Simulation summary

Q: What does PET-OMAD-S (machine-learned potential) give for RbKBr2 (rubidium potassium bromide) [P4/mmm, tetragonal]?
A: The unit cell volume is 151.2 Å³ and the number of formula units Z is 1.

Task: estimate the LDA result for Co3N (tricobalt nitride) [P-6m2, hexagonal].
Answer: unit cell volume (Z = 1) 35.60 Å³

Task: estimate the PBEsol result for AlIn3As4 (aluminum indium arsenide) [P-43m, cubic].
Answer: unit cell volume 213.5 Å³ and number of atoms in the cell 8

Q: What does r2SCAN give for Sr2Fe2Rh3B4 (strontium iron rhodium boride) [Fmmm, orthorhombic]?
A: The unit cell volume (Z = 4) is 600.2 Å³.